r²SCAN predicts that ordered Sn0.2Si0.3Ge0.5 (R3m, rhombohedral) has a lattice parameter along the a axis of 4.082 Å, a lattice parameter c of 50.21 Å, a density ρ of 4.708 g/cm^3 and a ⟨d_NN⟩ of 2.444 Å.
r2SCAN+rVV10 predicts that amorphous Ge27As20Te53 (remark: a learned potential made the glass) has a density ρ of 5.285 g/cm^3, a Young modulus of 22.113 GPa, an average CN of 2.757, an average distance between bonded atoms of 2.620 Å and a formation energy per atom of 0.070 eV/atom.
HSE predicts that the CuBr (110)/GaP (110) interface (remark: not checked against measurements) has a valence-band edge of CuBr above that of GaP of 0.00 eV and a conduction-band edge of CuBr above that of GaP of -0.04 eV.
r²SCAN gives CaZn2GaAl (Imm2) a real part of the dielectric function at 633 nm of 5.3 and an Im(ε) at 633 nm of 22.
PET-OMat-S (machine-learned potential) predicts that Cu2ScY (Fm-3m, cubic) has an atomic volume of 19 Å3/atom.
r²SCAN predicts that AlGaBa (Cm, monoclinic) has a ρλ figure of merit along the worst transport axis of 47.0 ×10⁻¹⁶ Ω m².
r2SCAN+U predicts that MoCaKF6 (P-31c, trigonal) has a V_zz(F) of 6.94 ×10²¹ V/m² and a η_Q(F) of 0.27.
r²SCAN predicts that AuAg3Sr4 (Pmm2, orthorhombic) has a perceptual lightness L* of 80, an a* of 2, a CIELAB b* (+ yellow, − blue) of 1 and a chroma C* of 2.
PET-MAD-S 1.6 (machine-learned potential) gives AuFrI2Cl (I4/mmm, tetragonal) (remark: without LO-TO splitting) a top zone-centre optical mode of 317 1/cm.
r2SCAN+rVV10 predicts that LaTl2CsCl6 (R3, rhombohedral) has a m_e* (DOS) of 20 m₀, a conduction band effective density of states N_c at 300 K of 2.3e+21 per cm³, an energy separation between the two lowest conduction bands of 0.05 eV, a hole effective mass m_h* of 3.1 m₀, a m*_DOS,h of 2.7 m₀ and an effective density of states in the valence band at 300 K of 1.1e+20 per cm³.
GW (G₀W₀@r2SCAN) predicts that BeZn3O4 (Pmn21, orthorhombic) has a theoretical direct gap E_g^dir of 4.14 eV, a Z_VBM of 0.78, a Z factor at the conduction band edge of 0.83, a theoretical energy gap including spin-orbit interaction of 4.13 eV and a theoretical lowest direct bandgap including spin-orbit interaction of 4.13 eV.
r²SCAN predicts that omega-phase zirconium has an enthalpy of formation of 0.0 eV/atom.
r²SCAN gives Cu2Zr (Cmcm, orthorhombic) a mean Bader effective charge Q_B of Zr of 1.34 e and a mean Bader effective charge Q_B of Cu of -0.67 e.
GGA-PBEsol gives TiOs2Pb (Fm-3m) a single-crystal elastic constant C44 of 101.1 GPa, an isotropic Poisson ratio (VRH) of 0.322, an aggregate compressional wave velocity V_P of 4.687 km s⁻¹, a transverse wave speed c_T in a polycrystalline solid of 2.401 km s⁻¹ and a Debye temperature derived from elastic moduli of 317.6 K.
r²SCAN gives ZnSiSe3 (R-3) a softest optical mode frequency at q = 0 (negative if unstable) of 67.58 1/cm, a ⟨ε_∞⟩ of 8.106 and a mean long-wavelength refractive index of 2.847.
r2SCAN with HSE06 band edges predicts that a potassium-on-barium substitution (KBa) in rhombohedral barium metatitanate (at the allowed chemical potentials that minimize its formation energy) (remark: further charges may be stable) has a ΔH_f (E_F = E_VBM + E_g/2) of 0.01 eV.
PET-OMAD-S (machine-learned potential) predicts that ZnAu2GeS4 (Pmn21, orthorhombic) has a softest optical mode frequency at q = 0 (negative if unstable) of 20.26 1/cm.
HSE06 + spin-orbit coupling gives electron transport in SnHgCu2Te3Se (Cm, monoclinic) a thermoelectric power at 900 K and a carrier density of 1e+18 cm⁻³ of -105 uV/K, a thermoelectric power at 900 K and a carrier density of 1e+19 cm⁻³ of -158 uV/K and a thermoelectric power at 900 K and a carrier density of 1e+20 cm⁻³ of -113 uV/K.
r²SCAN predicts that CaZr4S8 (C2/m) has a Zr 4d orbital occupancy per atom of 2.7, a S 3p orbital occupancy per atom of 4.7 and a barycentre of the filled part of the S 3p band referenced to the Fermi energy of -3.99 eV.
r²SCAN gives AlRhZr2 (Amm2, orthorhombic) a Zr 4d projected DOS at the Fermi level (states/eV per Zr atom) of 0.89, a Rh 4d projected DOS at the Fermi level (states/eV per Rh atom) of 0.42 and an Al 3p projected DOS at the Fermi level (states/eV per Al atom) of 0.33.
HSE gives C24H20O4PRe (I-4, tetragonal) a theoretical band gap of 4.9 eV.
r2SCAN+rVV10 predicts that the Y2BiO2 (001)/SrSnO3 (010) interface (remark: this method failed a lab check: work of separation) has a work of separation (WoS) of 3.21 J/m2.
r²SCAN predicts that CoAl2 (I4/mmm) has an average volume of cobalt atoms by Bader partitioning of 20.4 Å³ and an average volume of aluminum atoms by Bader partitioning of 9.0 Å³.
r²SCAN predicts that NaTlCdF6 (P42nm) has a m_e* (DOS) of 0.58 m₀, a conduction band effective density of states N_c at 300 K of 1.1e+19 per cm³, an energy separation between the two lowest conduction bands of 0.94 eV, a hole effective mass m_h* of 3.1 m₀, a m*_DOS,h of 12 m₀ and an effective density of states in the valence band at 300 K of 9.9e+20 per cm³.